DFT results

silicon(II) sulfide (space group Cmc21, No. 36), +3% biaxial strain in the (010) plane by rVV10 → lowest Γ-point phonon frequency excluding acoustic modes (imaginary reported as negative) 29.50 1/cm
alpha-calcium tetrahydroborate (001) (space group Fddd, No. 70), outermost layer 2 H, subsurface BH2, from the bulk band edges by DFT (r2SCAN) → VBM depth below vacuum 7.81 eV
Sc3TiN4 (space group Cmmm, No. 65), C substitutional on N (C_N) (next to 5 Sc and 1 Ti), 1 in 16 by hybrid DFT (HSE06) → mean density of states in a window of roughly ±0.4 eV centred on EF 0.131 states/eV per atom
NaBa2O6Cl (space group Fm-3m) by rSCAN (remark: doubtful) → orientationally averaged effective hole mass (harmonic average) 2.142 m_e
Au4B (space group R-3m, No. 166), -2.4% biaxial strain in the (0001) plane, other dimensions held by DFT (r2SCAN) → mean density of states in a window of roughly ±0.2 eV centred on EF 0.316 states/eV per atom, energy difference ΔE with respect to the unstrained lattice 17.85 meV atom⁻¹, mean in-plane stress (negative in compression) -7.688 GPa
K2MnNb6Cl18 (space group R-3, No. 148), at 300 K by r²SCAN+U → κL,a 0.58 W/m-K, lattice contribution to the b-axis thermal conductivity 0.58 W/m-K, lattice thermal conductivity along the c axis 0.69 W/m-K
Cr(110) on a TaC(001) (rock salt structure) substrate by r²SCAN+rVV10 → W_sep 3.16 J/m², work of adhesion (capped at twice the metal surface energy) 3.16 J/m², contact angle 89.5 degrees, interface distance d_int 1.76 Å
CaSc2Pd4Ga (space group R-3m, No. 166) by DFT (r2SCAN) → volume-normalised absorption cross-section of a small spherical particle in water over 400–700 nm 25 μm²/μm³, volume-normalised absorption cross-section of a small spherical particle in water over 700–1350 nm 7.5 μm²/μm³
Mg4AgSn (space group C2/c, No. 15) by DFT (r2SCAN) → bulk elastic modulus 45 GPa
BaEu(OH)2Cl2 (space group P3m1, No. 156) by DFT (r2SCAN) → n(O 2p) per atom summed over filled states 5.0, centroid of the occupied O 2p PDOS (E_VBM = 0) -6.04 eV, n(H 1s) per atom summed over filled states 0.3, centroid of the occupied H 1s PDOS (E_VBM = 0) -8.77 eV, n(Cl 3p) per atom summed over filled states 5.6, centroid of the occupied Cl 3p PDOS (E_VBM = 0) -5.92 eV
Cu5Zn4In (space group P4/mmm, No. 123) by hybrid DFT (HSE06) → calculated energy gap 0.00 eV
Y3MgCo8 (space group R3m) by DFT (r2SCAN) → n(Y 4d) per atom summed over filled states 2.5, occupied Y 4d band center relative to the Fermi level -2.48 eV, n(Co 3d) per atom summed over filled states 7.8, occupied Co 3d band center relative to the Fermi level -2.40 eV
CuZn2GaS4 (space group I-42m, No. 121) by r²SCAN's bands fitted to HSE06's (with spin-orbit coupling) → band gap used in the calculation (HSE06 with spin-orbit coupling) 2.63 eV
Mg3Au5 (space group P4/mmm, No. 123) by DFT (r2SCAN) → real permittivity ε′ at 633 nm -20, imaginary dielectric function ε2(633 nm) 10
AgAlSiS4 (space group I-4, No. 82), at 600 K by DFT (r2SCAN) → 50% quantile of the κL-weighted phonon frequency distribution 28 1/cm, 90% quantile of the κL-weighted phonon frequency distribution 134 1/cm
Cu3TaSe2S2 (space group Cmm2, No. 35), at 300 K by DFT (r2SCAN) → phonon thermal conductivity (κph) 5.3 W/m-K, phonon thermal conductivity of the isotopically pure crystal 5.4 W/m-K, lattice thermal conductivity at a crystallite size of 100 nm 2.9 W/m-K, thermal diffusivity α (lattice only) 3.0 mm²/s, CV/V 1.77 MJ/(m³ K), anharmonic linewidth/frequency (heat-capacity-weighted, %) 2.1
CoSi4 (space group P3121) by DFT (r2SCAN) → imaginary part of the interband dielectric function at 3 eV 31, imaginary part of the interband dielectric function at 5 eV 16
KS2O3 (space group Cc), interstitial H by r²SCAN with HSE06 band edges → unpaired-spin count for q = +1 0.00, unpaired-spin count for q = 0 1, unpaired-spin count for q = -1 0.00
La2Cu4AgGe3 (space group P-4m2, No. 115) by DFT (r2SCAN) → shear modulus of elasticity 42.3 GPa, Young's modulus E 111 GPa, Poisson's ratio 0.31, volumetric mass density 7.75 g/cm^3, bulk modulus −V(∂P/∂V) 99.6 GPa, A^U 0.37
BaRuRhP2 (space group I-4m2) by DFT (r2SCAN) → avg. Im ε_inter for λ from 800 to 2500 nm 10
WZr2TiN4 (space group Pmm2) by DFT (r2SCAN) → mean density of states in a window of roughly ±0.2 eV centred on EF 0.388 states/eV per atom
SrCaPd2In4 (space group Amm2, No. 38) by DFT (r2SCAN) → bulk elastic modulus 60 GPa
CuBS2 (space group P21, No. 4) by DFT (r2SCAN) → electron Fröhlich coupling constant 0.375, conduction-band polaron binding energy 16 meV, polaron mass for electrons 0.93 m_e, hole–LO-phonon Fröhlich coupling αh 0.472, binding energy of the hole polaron 19 meV, polaron effective mass mp* (holes) 1.6 m_e
calcium nitride chloride (space group R-3m, No. 166) by DFT (r2SCAN) → minimum calcium–nitrogen bond distance d_min 2.43 Å, minimum calcium–chlorine bond distance d_min 2.95 Å